DFT results

| Formula | Space group | Method | Result |
|---|---|---|---|
| Cs1 O4 Pu1 Tl1 | Imma | DFT (r2SCAN) | magnetic moment 0.00 μB/formula unit |
| Ge2 Li1 | Cmcm | DFT (r2SCAN) | magnetic moment per formula unit 0.00 μB |